Simulation summary

Crystal; Symmetry; Case; Method; Result
Ca1 Co1 In5; P4/mmm; -; the RPA on formation and cohesion (on r2SCAN's orbitals); E_coh (RPA) 2.78 eV/atom
Ge1 N3 Y4; P6₃/mmc; -; DFT (r2SCAN); "reflectivity (450 nm) 28 %; reflectivity (550 nm) 37 %; reflectivity (633 nm) 44 %; reflectivity (650 nm) 46 %"
AuSbTe2; R-3m; -; r2SCAN+rVV10; "volume-normalized absorption cross section of a small nanosphere in water (400–700 nm) 5.5 μm²/μm³; volume-normalized absorption cross section of a small nanosphere in water (700–1350 nm) 2.0 μm²/μm³"
Zr3FeAl3Si2; P-62m; (10-10) surface, 22.8 Å film; HISS; E_vac − E_F 3.60 eV
cubic perovskite CsEuF₃; -; -; hybrid DFT (HSE06); calculated minimum direct band gap 1.79 eV
Sc2ZnAl3; Fmmm; -; DFT (r2SCAN); "shear modulus 73.3 GPa; E 173 GPa; Poisson coefficient 0.18; crystal density 3.64 g/cm3; bulk modulus B 87.3 GPa; elastic anisotropy (universal index) 0.20"
VPdAl2; P4/mmm; -; DFT (r2SCAN); "reflectivity (450 nm) 54 %; reflectivity (550 nm) 56 %; reflectivity (633 nm) 56 %; reflectivity (650 nm) 56 %"
As1 In1 S4; I4̄; -; HSEsol; atomic volume 25.4 Å3/atom